PBE predicts that Be6O3N2 (R3m, no. 160) has a total spin moment of 0.00 μB per formula unit.